First-principles data

Within r2SCAN, Zr4RhIr2 (R-3m) is found to have an ε2 at 0.5 eV excluding the intraband (Drude) term of 37, an ε2 at 0.75 eV excluding the intraband (Drude) term of 27, an ε2 at 1 eV excluding the intraband (Drude) term of 23, an ε2 at 1.25 eV excluding the intraband (Drude) term of 22, an ε2 at 1.5 eV excluding the intraband (Drude) term of 23 and an ε2 at 2 eV excluding the intraband (Drude) term of 16.
Within r2SCAN, CaRh2GaSi (P4/nmm) is found to have an ε2 at 0.5 eV excluding the intraband (Drude) term of 39, an ε2 at 0.75 eV excluding the intraband (Drude) term of 68, an ε2 at 1 eV excluding the intraband (Drude) term of 45, an ε2 at 1.25 eV excluding the intraband (Drude) term of 30, an ε2 at 1.5 eV excluding the intraband (Drude) term of 23 and an ε2 at 2 eV excluding the intraband (Drude) term of 14.
Within r2SCAN, BaCuIn4 (Pmma) is found to have an ε2 at 3 eV excluding the intraband (Drude) term of 12 and an ε2 at 5 eV excluding the intraband (Drude) term of 3.5.
L12 AgAu3 (Pm-3m) was studied in r2SCAN, where its ε2 at 0.5 eV excluding the intraband (Drude) term equals 51, its ε2 at 0.75 eV excluding the intraband (Drude) term equals 13, its ε2 at 1 eV excluding the intraband (Drude) term equals 5.2, its ε2 at 1.25 eV excluding the intraband (Drude) term equals 2.8, its ε2 at 1.5 eV excluding the intraband (Drude) term equals 1.9 and its ε2 at 2 eV excluding the intraband (Drude) term equals 1.0.
Y6SeS5 (C2/m) was studied in r2SCAN, where its ε2 at 0.5 eV excluding the intraband (Drude) term equals 42, its ε2 at 0.75 eV excluding the intraband (Drude) term equals 38, its ε2 at 1 eV excluding the intraband (Drude) term equals 26, its ε2 at 1.25 eV excluding the intraband (Drude) term equals 10, its ε2 at 1.5 eV excluding the intraband (Drude) term equals 5.6 and its ε2 at 2 eV excluding the intraband (Drude) term equals 2.7.
Within r2SCAN, Y3NiPd2 (P21/m) is found to have an ε2 at 0.5 eV excluding the intraband (Drude) term of 63, an ε2 at 0.75 eV excluding the intraband (Drude) term of 42, an ε2 at 1 eV excluding the intraband (Drude) term of 30, an ε2 at 1.25 eV excluding the intraband (Drude) term of 25, an ε2 at 1.5 eV excluding the intraband (Drude) term of 22 and an ε2 at 2 eV excluding the intraband (Drude) term of 16.
Within r2SCAN, Hf3NbRu2 (P4/mmm) is found to have an ε2 at 0.5 eV excluding the intraband (Drude) term of 44, an ε2 at 0.75 eV excluding the intraband (Drude) term of 37, an ε2 at 1 eV excluding the intraband (Drude) term of 34, an ε2 at 1.25 eV excluding the intraband (Drude) term of 33, an ε2 at 1.5 eV excluding the intraband (Drude) term of 27 and an ε2 at 2 eV excluding the intraband (Drude) term of 24.
Within r2SCAN, Zr4In5Ga2 (P2/m) is found to have an ε2 at 3 eV excluding the intraband (Drude) term of 18 and an ε2 at 5 eV excluding the intraband (Drude) term of 13.